Task: estimate the r2SCAN + spin-orbit coupling result for hole carriers in CdInAsS [#160] (remark: The undoped crystal's own electrons and holes change the coefficient by 10 μV/K or more up to 10¹⁸ per cm³ at 600 K and up to 10¹⁹ at 900 K, and the second set's often at heavier doping and lower temperature too. Those values, of which some even have their sign reversed, hang on the gap, and on giving electrons and holes the same relaxation time. r2SCAN usually makes a gap too narrow. HSE06 gives these bands a gap of 0.80 eV).
Answer: Seebeck coefficient at 300 K and a carrier concentration of 1e+18 cm⁻³ 361 uV/K, Seebeck coefficient at 300 K and a carrier concentration of 1e+19 cm⁻³ 186 uV/K, Seebeck coefficient at 300 K and a carrier concentration of 1e+20 cm⁻³ 90 uV/K and Seebeck coefficient at 300 K and a carrier concentration of 1e+21 cm⁻³ 36 uV/K

Task: estimate the HSE06 + spin-orbit coupling result for holes in BaAl2Ge2 [Pnma].
Answer: Seebeck coefficient at 300 K and a carrier concentration of 1e+18 cm⁻³ -8 uV/K, Seebeck coefficient at 300 K and a carrier concentration of 1e+19 cm⁻³ -2 uV/K, Seebeck coefficient at 300 K and a carrier concentration of 1e+20 cm⁻³ 30 uV/K and Seebeck coefficient at 300 K and a carrier concentration of 1e+21 cm⁻³ 22 uV/K

Task: estimate the r2SCAN + spin-orbit coupling result for hole carriers in gittinsite (CaZrSi₂O₇).
Answer: Seebeck coefficient at 300 K and a carrier concentration of 1e+18 cm⁻³ 711 uV/K, Seebeck coefficient at 300 K and a carrier concentration of 1e+19 cm⁻³ 513 uV/K, Seebeck coefficient at 300 K and a carrier concentration of 1e+20 cm⁻³ 318 uV/K and Seebeck coefficient at 300 K and a carrier concentration of 1e+21 cm⁻³ 142 uV/K

Q: What does HSE06 + spin-orbit coupling give for hole carriers in Na₂Te₂O₇ [#74]?
A: The Seebeck coefficient at 300 K and a carrier concentration of 1e+18 cm⁻³ is 748 uV/K, the Seebeck coefficient at 300 K and a carrier concentration of 1e+19 cm⁻³ is 550 uV/K, the Seebeck coefficient at 300 K and a carrier concentration of 1e+20 cm⁻³ is 351 uV/K and the Seebeck coefficient at 300 K and a carrier concentration of 1e+21 cm⁻³ is 150 uV/K.

Task: estimate the r2SCAN + spin-orbit coupling result for electrons as charge carriers in Ag₂GaAlO₄ [#82] (remark: The undoped crystal's own electrons and holes change the coefficient by 10 μV/K or more up to 10¹⁸ per cm³ at 900 K, and the second set's often at heavier doping and lower temperature too. Those values hang on the gap, and on giving electrons and holes the same relaxation time. r2SCAN usually makes a gap too narrow. HSE06 gives these bands a gap of 1.95 eV).
Answer: Seebeck coefficient at 300 K and a carrier concentration of 1e+18 cm⁻³ -341 uV/K, Seebeck coefficient at 300 K and a carrier concentration of 1e+19 cm⁻³ -158 uV/K and Seebeck coefficient at 300 K and a carrier concentration of 1e+20 cm⁻³ -45 uV/K

Task: estimate the HSE06 + spin-orbit coupling result for hole carriers in Na₂HPO₄·H₂O [#2] (remark: The holes are so heavy that they may hop rather than move in bands, which the calculation assumes).
Answer: Seebeck coefficient at 300 K and a carrier concentration of 1e+18 cm⁻³ 808 uV/K, Seebeck coefficient at 300 K and a carrier concentration of 1e+19 cm⁻³ 609 uV/K, Seebeck coefficient at 300 K and a carrier concentration of 1e+20 cm⁻³ 411 uV/K and Seebeck coefficient at 300 K and a carrier concentration of 1e+21 cm⁻³ 210 uV/K

Q: What does r2SCAN + spin-orbit coupling give for hole carriers in TcP₃ [#62] (remark: The undoped crystal's own electrons and holes change the coefficient by 10 μV/K or more up to 10¹⁹ per cm³ at 600 K and up to 10²⁰ at 900 K, and the second set's often at heavier doping and lower temperature too. Those values, of which some even have their sign reversed, hang on the gap, and on giving electrons and holes the same relaxation time. r2SCAN usually makes a gap too narrow. HSE06 gives these bands a gap of 0.90 eV)?
A: The Seebeck coefficient at 300 K and a carrier concentration of 1e+18 cm⁻³ is 521 uV/K, the Seebeck coefficient at 300 K and a carrier concentration of 1e+19 cm⁻³ is 330 uV/K, the Seebeck coefficient at 300 K and a carrier concentration of 1e+20 cm⁻³ is 169 uV/K and the Seebeck coefficient at 300 K and a carrier concentration of 1e+21 cm⁻³ is 56 uV/K.

Q: What does HSE06 + spin-orbit coupling give for electrons as charge carriers in Ag₂HgGeTe₂S₂ [#5]?
A: The Seebeck coefficient at 300 K and a carrier concentration of 1e+18 cm⁻³ is -229 uV/K, the Seebeck coefficient at 300 K and a carrier concentration of 1e+19 cm⁻³ is -82 uV/K and the Seebeck coefficient at 300 K and a carrier concentration of 1e+20 cm⁻³ is -42 uV/K.

Q: What does r2SCAN + spin-orbit coupling give for electrons in AcOBr [P4/nmm]?
A: The Seebeck coefficient at 300 K and a carrier concentration of 1e+18 cm⁻³ is -410 uV/K, the Seebeck coefficient at 300 K and a carrier concentration of 1e+19 cm⁻³ is -219 uV/K and the Seebeck coefficient at 300 K and a carrier concentration of 1e+20 cm⁻³ is -71 uV/K.

Q: What does r2SCAN + spin-orbit coupling give for electrons as charge carriers in Bi₂O₂S (bismuth oxysulfide) [#139] (remark: The undoped crystal's own electrons and holes change the coefficient by 10 μV/K or more up to 10¹⁸ per cm³ at 900 K, and the second set's often at heavier doping and lower temperature too. Those values hang on the gap, and on giving electrons and holes the same relaxation time. r2SCAN usually makes a gap too narrow. HSE06 gives these bands a gap of 1.27 eV)?
A: The Seebeck coefficient at 300 K and a carrier concentration of 1e+18 cm⁻³ is -311 uV/K, the Seebeck coefficient at 300 K and a carrier concentration of 1e+19 cm⁻³ is -134 uV/K and the Seebeck coefficient at 300 K and a carrier concentration of 1e+20 cm⁻³ is -41 uV/K.

Task: estimate the r2SCAN + spin-orbit coupling result for holes in Ga2TeSe2 [I41md].
Answer: Seebeck coefficient at 300 K and a carrier concentration of 1e+18 cm⁻³ 424 uV/K, Seebeck coefficient at 300 K and a carrier concentration of 1e+19 cm⁻³ 236 uV/K, Seebeck coefficient at 300 K and a carrier concentration of 1e+20 cm⁻³ 103 uV/K and Seebeck coefficient at 300 K and a carrier concentration of 1e+21 cm⁻³ 71 uV/K

Task: estimate the HSE06 + spin-orbit coupling result for hole carriers in SrNb₂V₂O₁₁ [#8].
Answer: Seebeck coefficient at 300 K and a carrier concentration of 1e+18 cm⁻³ 650 uV/K, Seebeck coefficient at 300 K and a carrier concentration of 1e+19 cm⁻³ 452 uV/K, Seebeck coefficient at 300 K and a carrier concentration of 1e+20 cm⁻³ 257 uV/K and Seebeck coefficient at 300 K and a carrier concentration of 1e+21 cm⁻³ 103 uV/K

Q: What does r2SCAN + spin-orbit coupling give for electrons as charge carriers in ZrSe₂ (zirconium diselenide) [#186] (remark: The undoped crystal's own electrons and holes change the coefficient by 10 μV/K or more up to 10¹⁸ per cm³ at 600 K and up to 10¹⁹ at 900 K, and the second set's often at heavier doping and lower temperature too. Those values hang on the gap, and on giving electrons and holes the same relaxation time. r2SCAN usually makes a gap too narrow. HSE06 gives these bands a gap of 0.92 eV)?
A: The Seebeck coefficient at 300 K and a carrier concentration of 1e+18 cm⁻³ is -669 uV/K, the Seebeck coefficient at 300 K and a carrier concentration of 1e+19 cm⁻³ is -470 uV/K, the Seebeck coefficient at 300 K and a carrier concentration of 1e+20 cm⁻³ is -273 uV/K and the Seebeck coefficient at 300 K and a carrier concentration of 1e+21 cm⁻³ is -87 uV/K.

Q: What does r2SCAN + spin-orbit coupling give for electrons in β-Ge3N4 [P63/m]?
A: The Seebeck coefficient at 300 K and a carrier concentration of 1e+18 cm⁻³ is -320 uV/K, the Seebeck coefficient at 300 K and a carrier concentration of 1e+19 cm⁻³ is -141 uV/K and the Seebeck coefficient at 300 K and a carrier concentration of 1e+20 cm⁻³ is -38 uV/K.

Task: estimate the r2SCAN + spin-orbit coupling result for electrons as charge carriers in Bi₂Mg₄O₉ [#165].
Answer: Seebeck coefficient at 300 K and a carrier concentration of 1e+18 cm⁻³ -353 uV/K and Seebeck coefficient at 300 K and a carrier concentration of 1e+19 cm⁻³ -169 uV/K

Task: estimate the r2SCAN + spin-orbit coupling result for electrons as charge carriers in Y₂CuInS₄ [#63] (remark: The undoped crystal's own electrons and holes change the coefficient by 10 μV/K or more up to 10¹⁸ per cm³ at 900 K, and the second set's often at heavier doping and lower temperature too. Those values hang on the gap, and on giving electrons and holes the same relaxation time. r2SCAN usually makes a gap too narrow. HSE06 gives these bands a gap of 1.35 eV).
Answer: Seebeck coefficient at 300 K and a carrier concentration of 1e+18 cm⁻³ -493 uV/K, Seebeck coefficient at 300 K and a carrier concentration of 1e+19 cm⁻³ -300 uV/K, Seebeck coefficient at 300 K and a carrier concentration of 1e+20 cm⁻³ -138 uV/K and Seebeck coefficient at 300 K and a carrier concentration of 1e+21 cm⁻³ -28 uV/K

Q: What does HSE06 + spin-orbit coupling give for hole carriers in WMoSe₄ [#187]?
A: The Seebeck coefficient at 300 K and a carrier concentration of 1e+18 cm⁻³ is 490 uV/K, the Seebeck coefficient at 300 K and a carrier concentration of 1e+19 cm⁻³ is 295 uV/K, the Seebeck coefficient at 300 K and a carrier concentration of 1e+20 cm⁻³ is 122 uV/K and the Seebeck coefficient at 300 K and a carrier concentration of 1e+21 cm⁻³ is 27 uV/K.

Q: What does HSE06 + spin-orbit coupling give for hole carriers in AgAlS₂ (silver aluminium sulfide) [#166]?
A: The Seebeck coefficient at 300 K and a carrier concentration of 1e+18 cm⁻³ is 625 uV/K, the Seebeck coefficient at 300 K and a carrier concentration of 1e+19 cm⁻³ is 427 uV/K, the Seebeck coefficient at 300 K and a carrier concentration of 1e+20 cm⁻³ is 234 uV/K and the Seebeck coefficient at 300 K and a carrier concentration of 1e+21 cm⁻³ is 73 uV/K.

Task: estimate the HSE06 + spin-orbit coupling result for electrons as charge carriers in calcite-type scandium borate [#167].
Answer: Seebeck coefficient at 300 K and a carrier concentration of 1e+18 cm⁻³ -632 uV/K, Seebeck coefficient at 300 K and a carrier concentration of 1e+19 cm⁻³ -434 uV/K, Seebeck coefficient at 300 K and a carrier concentration of 1e+20 cm⁻³ -241 uV/K and Seebeck coefficient at 300 K and a carrier concentration of 1e+21 cm⁻³ -85 uV/K

Q: What does HSE06 + spin-orbit coupling give for holes in LiSO3F [C2/m] (remark: The holes are so heavy that they may hop rather than move in bands, which the calculation assumes)?
A: The Seebeck coefficient at 300 K and a carrier concentration of 1e+18 cm⁻³ is 733 uV/K, the Seebeck coefficient at 300 K and a carrier concentration of 1e+19 cm⁻³ is 534 uV/K, the Seebeck coefficient at 300 K and a carrier concentration of 1e+20 cm⁻³ is 337 uV/K and the Seebeck coefficient at 300 K and a carrier concentration of 1e+21 cm⁻³ is 149 uV/K.

Task: estimate the HSE06 + spin-orbit coupling result for hole carriers in SrPS₄ [#2].
Answer: Seebeck coefficient at 300 K and a carrier concentration of 1e+18 cm⁻³ 485 uV/K, Seebeck coefficient at 300 K and a carrier concentration of 1e+19 cm⁻³ 291 uV/K, Seebeck coefficient at 300 K and a carrier concentration of 1e+20 cm⁻³ 125 uV/K and Seebeck coefficient at 300 K and a carrier concentration of 1e+21 cm⁻³ 34 uV/K

Q: What does r2SCAN + spin-orbit coupling give for hole carriers in Li₄Sr₃Ge₂N₆ [#12]?
A: The Seebeck coefficient at 300 K and a carrier concentration of 1e+18 cm⁻³ is 607 uV/K, the Seebeck coefficient at 300 K and a carrier concentration of 1e+19 cm⁻³ is 409 uV/K, the Seebeck coefficient at 300 K and a carrier concentration of 1e+20 cm⁻³ is 214 uV/K and the Seebeck coefficient at 300 K and a carrier concentration of 1e+21 cm⁻³ is 61 uV/K.

Q: What does r2SCAN + spin-orbit coupling give for hole carriers in Al₂BiAs [#122] (remark: The undoped crystal's own electrons and holes change the coefficient by 10 μV/K or more up to 10¹⁸ per cm³ at 900 K, and the second set's often at heavier doping and lower temperature too. Those values hang on the gap, and on giving electrons and holes the same relaxation time. r2SCAN usually makes a gap too narrow. HSE06 gives these bands a gap of 1.08 eV)?
A: The Seebeck coefficient at 300 K and a carrier concentration of 1e+18 cm⁻³ is 404 uV/K, the Seebeck coefficient at 300 K and a carrier concentration of 1e+19 cm⁻³ is 229 uV/K, the Seebeck coefficient at 300 K and a carrier concentration of 1e+20 cm⁻³ is 103 uV/K and the Seebeck coefficient at 300 K and a carrier concentration of 1e+21 cm⁻³ is 33 uV/K.

Task: estimate the r2SCAN + spin-orbit coupling result for electrons as charge carriers in Ba₂SiS₄ (barium thiosilicate) [#62].
Answer: Seebeck coefficient at 300 K and a carrier concentration of 1e+18 cm⁻³ -549 uV/K, Seebeck coefficient at 300 K and a carrier concentration of 1e+19 cm⁻³ -352 uV/K and Seebeck coefficient at 300 K and a carrier concentration of 1e+20 cm⁻³ -165 uV/K